DFT results

Task: estimate the r²SCAN result for KVO2(SO4) in No. 19.
Answer: mean phonon frequency (K) 106 cm-1, mean phonon frequency (V) 374 cm-1, mean phonon frequency (S) 668 cm-1 and mean phonon frequency (O) 486 cm-1

Task: estimate the r²SCAN result for Pb3(IO3)2Cl4 in No. 15.
Answer: mean phonon frequency (Pb) 59 cm-1, mean phonon frequency (I) 186 cm-1, mean phonon frequency (Cl) 133 cm-1 and mean phonon frequency (O) 386 cm-1

Q: What does r²SCAN+rVV10 give for CoCrSe2 in Pmm2?
A: The mean phonon frequency is 176 cm-1, the Debye temperature of the mean phonon frequency is 338 K, the widest phonon gap is 42 cm-1, the zero point energy is 32.7 meV/atom and the isochoric specific heat at 298 K is 0.346 J/(g K).

Q: What does r²SCAN give for CaLa2RhO6 in No. 14?
A: The mean phonon frequency is 303 cm-1, the Debye temperature of the mean phonon frequency is 581 K, the widest phonon gap is 26 cm-1, the zero point energy is 56.3 meV/atom and the isochoric specific heat at 298 K is 0.395 J/(g K).

Task: estimate the r²SCAN+rVV10 result for Ba2GaSnP in No. 11.
Answer: mean phonon frequency 124 cm-1, Debye temperature of the mean phonon frequency 237 K, widest phonon gap 124 cm-1, zero point energy 23.0 meV/atom and isochoric specific heat at 298 K 0.243 J/(g K)

Q: What does r²SCAN+rVV10 give for GeOF2 in No. 52?
A: The mean phonon frequency (Ge) is 288 cm-1, the mean phonon frequency (O) is 507 cm-1 and the mean phonon frequency (F) is 325 cm-1.

Q: What does r²SCAN give for V2S3 in No. 2?
A: The mean phonon frequency (V) is 200 cm-1 and the mean phonon frequency (S) is 270 cm-1.

Task: estimate the r²SCAN+rVV10 result for MgInGaSe4 in No. 82.
Answer: mean phonon frequency (Mg) 246 cm-1, mean phonon frequency (In) 126 cm-1, mean phonon frequency (Ga) 177 cm-1 and mean phonon frequency (Se) 145 cm-1

Task: estimate the r²SCAN result for CaZrV2O8 in I-4m2.
Answer: mean phonon frequency (Ca) 249 cm-1, mean phonon frequency (Zr) 194 cm-1, mean phonon frequency (V) 428 cm-1 and mean phonon frequency (O) 435 cm-1

Q: What does r²SCAN give for La6MnGe2S14 in P3?
A: The mean phonon frequency (La) is 108 cm-1, the mean phonon frequency (Mn) is 134 cm-1, the mean phonon frequency (Ge) is 213 cm-1 and the mean phonon frequency (S) is 227 cm-1.

Task: estimate the r²SCAN result for NbO2 in No. 14.
Answer: mean phonon frequency (Nb) 232 cm-1 and mean phonon frequency (O) 441 cm-1

Q: What does r²SCAN+rVV10 give for GeSbP in Pm?
A: The mean phonon frequency (Ge) is 180 cm-1, the mean phonon frequency (Sb) is 110 cm-1 and the mean phonon frequency (P) is 275 cm-1.

Task: estimate the r²SCAN+rVV10 result for BaYCuTe3 in No. 63.
Answer: mean phonon frequency (Ba) 78 cm-1, mean phonon frequency (Y) 131 cm-1, mean phonon frequency (Cu) 101 cm-1 and mean phonon frequency (Te) 103 cm-1

Q: What does r²SCAN give for tetragonal LiNH2?
A: The mean phonon frequency (Li) is 396 cm-1, the mean phonon frequency (N) is 439 cm-1 and the mean phonon frequency (H) is 1574 cm-1.

Task: estimate the r²SCAN+rVV10 result for MnIn2SeS3 in No. 1.
Answer: mean phonon frequency (Mn) 163 cm-1, mean phonon frequency (In) 124 cm-1, mean phonon frequency (Se) 146 cm-1 and mean phonon frequency (S) 243 cm-1

Task: estimate the r²SCAN result for SrNb5O8 in No. 83.
Answer: mean phonon frequency 332 cm-1, Debye temperature of the mean phonon frequency 636 K, widest phonon gap 25 cm-1, zero point energy 61.7 meV/atom and isochoric specific heat at 298 K 0.406 J/(g K)

Q: What does r²SCAN+U give for Sr2FeRhO6 in R-3?
A: The mean phonon frequency (Sr) is 123 cm-1, the mean phonon frequency (Fe) is 233 cm-1, the mean phonon frequency (Rh) is 273 cm-1 and the mean phonon frequency (O) is 377 cm-1.

Q: What does r²SCAN+rVV10 give for Nb3SBr7 in No. 156?
A: The mean phonon frequency (Nb) is 205 cm-1, the mean phonon frequency (S) is 320 cm-1 and the mean phonon frequency (Br) is 135 cm-1.

Q: What does r²SCAN+U give for SrWF6 in No. 2?
A: The mean phonon frequency (Sr) is 132 cm-1, the mean phonon frequency (W) is 173 cm-1 and the mean phonon frequency (F) is 294 cm-1.

Task: estimate the r²SCAN result for Al2SeO6 in No. 58.
Answer: mean phonon frequency (Al) 418 cm-1, mean phonon frequency (Se) 350 cm-1 and mean phonon frequency (O) 538 cm-1

Q: What does r²SCAN give for Mn3ZnN antiperovskite?
A: The mean phonon frequency (Mn) is 211 cm-1, the mean phonon frequency (Zn) is 143 cm-1 and the mean phonon frequency (N) is 543 cm-1.

Task: estimate the r²SCAN result for CsCl-type IrGa in No. 221.
Answer: mean phonon frequency (Ir) 114 cm-1 and mean phonon frequency (Ga) 185 cm-1

Q: What does r²SCAN+rVV10 give for α-V2O5 in Pmmn?
A: The mean phonon frequency (V) is 367 cm-1 and the mean phonon frequency (O) is 448 cm-1.

Q: What does r²SCAN+rVV10 give for AgSb2F12 in No. 2?
A: The mean phonon frequency (Ag) is 145 cm-1, the mean phonon frequency (Sb) is 238 cm-1 and the mean phonon frequency (F) is 320 cm-1.